Simulation summary

- Pb3 Se1 Sn1 Te3 (space group Pmm2), neutral antisite tellurium on the tin sublattice (TeSn), 32-atom simulation cell, with respect to the elemental phases: DFT-PBEsol (remark: doubtful) ΔEf 1.38 eV
- PbCl2-type ytterbium dihydride: DFT (r2SCAN) bulk-to-shear modulus ratio 1.43, longitudinal acoustic velocity 3.62 km s⁻¹, speed of sound (transverse waves) 2.18 km s⁻¹, average sound velocity 2.41 km s⁻¹, Debye temp. 323 K, minimum lattice thermal conductivity κ_min 0.90 W m-1 K-1
- PbMg3Br8 (space group R-3m): r²SCAN+rVV10 mean atomic volume 29.1 Å³ per atom
- RbMgPuSe3 (space group Cmcm): hybrid DFT (HSE06) calculated minimum direct band gap 2.73 eV
- S1 Se2 (space group P1): r²SCAN+rVV10 and r²SCAN frequency of the most intense IR-active phonon 356 cm^-1, absolute infrared intensity of the most intense band 8.05 km/mol, total intensity of the IR-active modes 20.9 km/mol, maximum polar LO phonon wavenumber 377 cm^-1
- C1 Ge10 Si5 (space group Pm): OFR2 mean density of states in a window of roughly ±0.4 eV centred on EF 0.083 states/eV per atom
- N4 W1 Zn3 (space group Pmn21), substitutional oxygen impurity at the nitrogen site (ON), Wyckoff position 2a (0, 0.83, 0.15): hybrid DFT (HSE06) donor level (0/1+) above Ev 3.20 eV, donor level (0/1+) below Ec 0.64 eV, acceptor level (1-/0) above Ev 3.65 eV, acceptor level (1-/0) below Ec 0.20 eV
- KCaH3 (space group Pnma): r²SCAN shifted to the HSE06 gap long-wavelength limit of the optical refractive index n∞ 1.66, electronic part of the relative permittivity (εel) 2.75, real part of the complex refractive index at 589 nm 1.70, long-wavelength refractive-index anisotropy 0.001, birefringence at 589 nm 0.002, Abbe number 21
- Y2SnF8 (space group C2/m): DFT (r2SCAN) bulk modulus K 78 GPa
- As4 B1 Cu1 Si2 (211) (space group I-4): DFT (r2SCAN) (remark: may be polar) surface energy γ 0.91 J/m²
- Ga8 La2 Pt1 (space group P4/mmm): DFT (r2SCAN) (remark: metallic, and in good metals electrons carry most of the heat) bulk-to-shear modulus ratio 1.77, longitudinal acoustic velocity 4.19 km s⁻¹, speed of sound (transverse waves) 2.38 km s⁻¹, average sound velocity 2.65 km s⁻¹, Debye temp. 288 K, minimum lattice thermal conductivity κ_min 0.66 W m-1 K-1
- Al3 Ni5 (space group Cmmm), under biaxial strain of +2% in the (100) plane: OFR2 mean atomic volume 11.4 Å³ per atom
- Br1 Cl3 Pu1 Rb1 (space group C2/m): r²SCAN+U onset of opposite-spin states below the top of the valence band 1.09 eV, fully spin-polarised energy range at the bottom of the conduction band 1.67 eV
- Ag2 Al1 Ga1 Sr1 (space group Imm2): DFT (r2SCAN) mean atomic volume 22.1 Å³ per atom
- Ge2 Mn1 Ni1 Y1 (space group F222): DFT (r2SCAN) mean density of states in a window of roughly ±0.4 eV centred on EF 0.406 states/eV per atom, spin polarization around the Fermi energy -4.91 %, maximum local spin moment 3.657 μB
- Sc3 Zn4 Zr1 (space group P4/mmm): DFT (r2SCAN) mean Sc Bader volume 12.2 Å³, mean Zr Bader volume 17.4 Å³, mean Zn Bader volume 23.4 Å³
- Hf1 Ir4 Zn2 Zr1 (space group P4/mmm): DFT (r2SCAN) shear modulus G 92.2 GPa, elastic modulus 243 GPa, Poisson's ratio σ 0.32, density 15.6 g/cc, inverse volume compressibility 225 GPa, universal anisotropy index A^U 0.57
- C4H8BNaO4 (space group C2/c): r²SCAN+rVV10 shifted to the HSE06 gap refractive index nb at 589 nm 1.52, refractive index nc at 589 nm 1.52, refractive index at 589 nm normal to the bc plane 1.58
- germanium difluoride (space group P212121): r²SCAN+rVV10 bulk modulus K 20 GPa
- Al7P2As5 (space group Imm2), Sb substituting for As (site 3 of 3), 1 in 10: hybrid DFT (HSE06) calculated max. energy gap near EF 1.781 eV, calculated occupied-unoccupied gap 1.781 eV
- C6H12N3OP (space group R3m): rVV10 directionally averaged hole effective mass (harmonic mean) 2.010 m_0
- SrLa2GeN (space group P4/mmm): r²SCAN+rVV10 5d orbital population per La atom (occupied states) 1.9, La 5d-band center vs. EF (occupied states) -2.22 eV, 4f orbital population per La atom (occupied states) 0.2, La 4f-band center vs. EF (occupied states) -2.22 eV, 4s orbital population per Ge atom (occupied states) 1.5, Ge 4s-band center vs. EF (occupied states) -7.99 eV
- La2 P4 Si1 (space group P21/m): DFT (r2SCAN) 5d orbital population per La atom (occupied states) 1.9, 4f orbital population per La atom (occupied states) 0.2, La 4f-band center vs. EF (occupied states) -1.46 eV, 3p orbital population per Si atom (occupied states) 2.4, 3p orbital population per P atom (occupied states) 3.7, P 3p-band center vs. EF (occupied states) -2.37 eV
- amorphous S-Ge-Se-Sb (22 at.% Ge, 21 at.% Se and 13 at.% Sb, balance S): r²SCAN+rVV10 (remark: a learned potential made the glass) high-frequency relative permittivity (ε∞) 5.85, static dielectric constant κ 9.59